{"compound": "magnesium telluride", "space_group": "F-43m", "method": "optB88-vdW", "unit cell volume (8 atoms) [Å³]": 271.5, "volume per atom [Å³]": 33.94}
{"compound": "BaLaCuO4", "space_group": "I4mm", "method": "r²SCAN", "volume of the conventional unit cell (14 atoms) [Å³]": 196.4}
{"compound": "PbSiO4", "space_group": "I41md", "method": "MACE-MPA-0 (machine-learned potential)", "unit cell volume (Z = 4) [Å³]": 275.5}
{"compound": "inverse spinel MgGa2O4", "space_group": "Imma", "method": "GFN1-xTB (tight binding)", "unit-cell volume (Z = 4) [Å³]": 297.0}
{"compound": "IrSnF6", "space_group": "R-3", "method": "PBEsol", "cell volume V (hexagonal axes, Z = 3) [Å³]": 352.7}
{"compound": "GaTi4C2O", "space_group": "P-6m2", "method": "PBEsol", "unit cell volume (Z = 1) [Å³]": 92.08}
{"compound": "GaCo3", "space_group": "I4/mmm", "method": "r2SCAN+rVV10", "unit cell volume (Z = 2) [Å³]": 91.49}
{"compound": "RbHg4P2Bi", "space_group": "R-3m", "method": "PET-MAD-S 1.6 (machine-learned potential)", "conventional cell volume (hexagonal axes, 24 atoms) [Å³]": 694.0, "volume per atom [Å³]": 28.92}
{"compound": "RuHf2Ge2", "space_group": "P4/mbm", "method": "LDA", "unit cell volume [Å³]": 164.5, "number of atoms in the cell": 10, "volume per atom [Å³]": 16.45}
{"compound": "C30H18N4", "space_group": "P-1", "method": "r2SCAN+rVV10", "volume of the conventional unit cell (52 atoms) [Å³]": 511.2, "volume per atom [Å³]": 9.830}
{"compound": "niobium(II) oxide", "space_group": "Pm-3m", "method": "r²SCAN", "cell volume V [Å³]": 75.00, "number of formula units Z": 3}
{"compound": "LaCsSi4", "space_group": "Pmmm", "method": "PET-MAD-S 1.6 (machine-learned potential)", "cell volume V (6 atoms) [Å³]": 172.3}
{"compound": "cubic gallium(III) antimonide", "method": "PBEsol", "unit-cell volume [Å³]": 228.6, "number of atoms in the cell": 8, "volume per atom [Å³]": 28.58}
{"compound": "LuNa3F6", "space_group": "R3", "method": "r2SCAN+SOC", "unit cell volume (hexagonal axes, 30 atoms) [Å³]": 423.6}
{"compound": "ZnCu2GeS2Te2", "space_group": "P1", "method": "PET-OMAD-S (machine-learned potential)", "unit-cell volume [Å³]": 176.3, "number of atoms in the cell": 8}
{"compound": "Pd5SrSi3", "space_group": "Cmcm", "method": "LDA", "unit cell volume (36 atoms) [Å³]": 597.2}
{"compound": "Sn2Ta", "space_group": "I4/mcm", "method": "r²SCAN", "volume of the conventional unit cell [Å³]": 267.4, "number of formula units Z": 4}
{"compound": "GeSb2Se5", "space_group": "P21/c", "method": "HSE06+D3", "conventional cell volume [Å³]": 1714, "number of formula units Z": 8}
{"compound": "ZnCdCu4Pb2S8", "space_group": "P-42m", "method": "r²SCAN", "volume of the unit cell [Å³]": 341.8, "number of formula units Z": 1}
{"compound": "NiRhVTa5", "space_group": "Pmm2", "method": "HSE06", "unit-cell volume [Å³]": 127.9, "number of atoms in the cell": 8}
{"compound": "bismuth thiobromide", "space_group": "P3m1", "method": "rev-vdW-DF2", "conventional cell volume (3 atoms) [Å³]": 89.47}
{"compound": "Ca2P", "space_group": "R-3m", "method": "r²SCAN", "unit cell volume (hexagonal axes) [Å³]": 306.0, "number of atoms in the cell": 9, "volume per atom [Å³]": 34.00}
{"compound": "Zn2CdMgO4", "space_group": "P3m1", "method": "PBEsol", "volume of the conventional unit cell (8 atoms) [Å³]": 103.0}
{"compound": "zincblende aluminium nitride", "method": "SevenNet-0 (machine-learned potential)", "unit cell volume [Å³]": 85.19, "number of formula units Z": 4, "volume per atom [Å³]": 10.65}